Calculated properties

With LDA, we obtain for Zr7WB16 (P6/mmm) a unit cell volume (Z = 1) of 231.8 Å³. With r2SCAN, we obtain for Ge2SiC (R3m, rhombohedral) a unit cell volume (hexagonal axes, 12 atoms) of 198.9 Å³. Calculations on PdFeNb2 (P4/mmm, tetragonal) with PBEsol yield a unit cell volume (Z = 1) of 58.90 Å³. Calculations on MoPb2Te2F26 (P-1, triclinic) with r2SCAN+rVV10 yield a unit cell volume (31 atoms) of 492.6 Å³. Calculations on ErGeS (P4/nmm) with HSE06 yield a unit cell volume (6 atoms) of 122.5 Å³ and a volume per atom of 20.41 Å³. Calculations on MgCd2ZnTe4 (P-42m) with PET-MAD-S 1.6 (machine-learned potential) yield a unit cell volume of 264.0 Å³ and a number of formula units Z of 1. With Stillinger-Weber (force field), we obtain for HgCd3Te4 (Amm2, orthorhombic) a unit cell volume (16 atoms) of 587.0 Å³. Calculations on ZnBe3SeTe3 (R3m, rhombohedral) with SevenNet-l3i5 (machine-learned potential) yield a unit cell volume (hexagonal axes, 24 atoms) of 555.4 Å³. Calculations on NbWS4 (Cm) with r2SCAN+rVV10 yield a unit cell volume of 224.1 Å³ and a number of formula units Z of 2. Calculations on V4Ca3Sr3O14 (Cmmm, orthorhombic) with PET-OMAD-S (machine-learned potential) yield a unit cell volume (48 atoms) of 558.0 Å³. With r2SCAN+D3(BJ)-ATM, we obtain for gamma-TiCu (P4/nmm) a unit cell volume of 55.72 Å³ and a number of formula units Z of 2. With r2SCAN+rVV10, we obtain for Hf4AsSnN2 (P-6m2, hexagonal) a unit cell volume of 126.7 Å³ and a number of atoms in the cell of 8.